r2SCAN run on tetragonal ScZn2Ge [No. 123] finished: mean Bader basin volume (Sc) = 11.0 Å³, mean Bader basin volume (Zn) = 16.3 Å³, mean Bader basin volume (Ge) = 21.7 Å³
r2SCAN+rVV10 run on trigonal Hf2SnS4Se2 [No. 156], under 2 GPa finished: hole mass (harmonic mean over directions) = 0.335 m_e
r2SCAN with HSE06 band edges run on tetragonal ordered ZnGe0.5Si0.5P2 [No. 82], terbium on the zinc site (Tb_Zn), 2c site (0, 0.5, 0.25) finished: unpaired electrons outside 4f shells (charge +1) = 0.00, unpaired electrons outside 4f shells (charge 0) = 1
r2SCAN+rVV10 run on monoclinic SnH3F9 [No. 9] finished: formation energy = -1.8 eV per atom
r2SCAN run on hexagonal Ca7H12I2 [No. 174] finished: electron density of states mass = 5.0 m_e, effective density of conduction states at 300 K = 2.8e+20 per cm³, distance to the next conduction band = 0.03 eV, hole mass = 1.9 m_e, hole density of states mass = 3.5 m_e, effective density of valence states at 300 K = 1.6e+20 per cm³
r2SCAN+rVV10 run on monoclinic K2InP2S7 [No. 12] (remark: elastically unstable) finished: density = 2.62 g/cm³
r2SCAN run on tetragonal Mg3Au12In [No. 123] finished: states at the Fermi level = 0.29 per eV per atom
r2SCAN run on cubic CaNi3O4 [No. 223], phosphorus on the oxygen site (P_O), substitution level 1/16 finished: lattice constant a = 5.471 Å, mean distance from the doped site to its 3 nearest neighbours = 2.061 Å, change in volume per atom = 4.158 %